Simulation summary

Formula & Space group & Method & Result \\
\hline
Ta₃Se & Pm3̄n, #223 & LDA & conventional cell volume (Z = 2) 132.5 Å³ \\
SnSiO₄ & C2, #5 & PBE & conventional cell volume 450.8 Å³; number of atoms in the cell 24; volume per atom 18.78 Å³ \\